First-principles data

crystal & symmetry & theory & result \\
\hline
Pt$_{2}$B & Pnnm & PET-OMat-S (machine-learned potential) & cell volume V (Z = 2) 79.87 Å³; volume per atom 13.31 Å³ \\
Na$_{2}$HgPdF$_{8}$ & P2/m & r2SCAN & cell volume V 174.0 Å³; number of formula units Z 1 \\